DFT results

crystal; symmetry; case; theory; V/N [Å^3/atom]
CuAlSiTe4; No. 82; biaxially strained by -1% in the (001) plane; HSE06 hybrid DFT; 29.5
CaYAgS3; No. 63; -; r2SCAN meta-GGA; 22.0